Simulation summary

[r2SCAN] monoclinic Ge2Pd5 (C2/c): elastic constant C44 = 23.3 GPa, elastic constant C55 = 27.4 GPa, elastic constant C66 = 41.0 GPa, elastic constant C15 = 26.8 GPa, elastic constant C25 = 20.8 GPa, elastic constant C35 = -5.8 GPa
[r²SCAN+rVV10 with HSE06 band edges] triclinic CuP10 (P-1), N_P defect, site 2i at 0.25 0.91 0.55, in the growth that favours it most: formation energy ΔEf with the Fermi level at the center of the bandgap = 1.28 eV
[vdW-DF] rhombohedral ordered ScTe0.5S0.5 (R3m), +1% biaxial strain in the (11-20) plane: V/N = 23 Å^3/atom
[r²SCAN+U] rhombohedral Nb3O6Ti (R-3), (11-20) slab, outermost layer O, subsurface O (out of NbO2), NbO (out of NbO2) and NbO, from the bulk band edges: surface electron affinity = 4.5 eV
[r²SCAN+U] K3VSi2O7 (Cmcm): shortest Si–O distance = 1.61 angstrom, shortest V–O distance = 2.01 angstrom, shortest K–O distance = 2.66 angstrom
[r2SCAN] cubic GdMg3 (Fm-3m): bulk modulus K = 41 GPa
[r²SCAN+rVV10 shifted to the HSE06 gap] K2TlGaI4 (P2/m): long-wavelength refractive index = 2.06, electronic dielectric constant = 4.23, n at 589 nm = 2.15, static electronic birefringence = 0.017, Δn at 589 nm = 0.022, Abbe's number = 15
[r²SCAN+U+rVV10] KMnInBr4 (P21/m): m*_DOS (electrons) = 0.89 m₀, electron effective density of states (Nc) at 300 K = 2.1e+19 cm⁻³, energy separation to the next conduction band of the same spin = 0.20 eV, hole effective mass = 2.4 m₀, density of states effective mass of holes = 2.8 m₀, effective density of states at the valence band edge at 300 K = 1.2e+20 cm⁻³